Simulation summary

Compound; Symmetry; Theory; Result
thallium molybdate (Tl2MoO4); C2; DFT (r2SCAN); unit cell volume (28 atoms) 546.3 Å³
Ti8C; Fm-3m; DFT (r2SCAN); "conventional cell volume 578.2 Å³; number of atoms in the cell 36"
CaAuP; P63/mmc; DFT (r2SCAN); unit cell volume (Z = 2) 124.7 Å³
Mo6Re; C2/m; DFT (r2SCAN); "volume of the conventional unit cell 434.6 Å³; number of atoms in the cell 28"